DFT results

r2SCAN+rVV10 gives monoclinic Rb3Ac2NpSe6 (space group C2/m) a N_v at 300 K of 1.4e+20 per cm³, an energy separation to the next valence band of the same spin of 0.07 eV and an E_VBM − E_VBM(opposite spin) of 1.37 eV. r2SCAN predicts that a neutral v(Al) center in monoclinic GaAlO3 (under aluminum-rich conditions) has a formation energy of the unrelaxed defect of 14.44 eV and a variation of the total magnetic moment of 3 μB.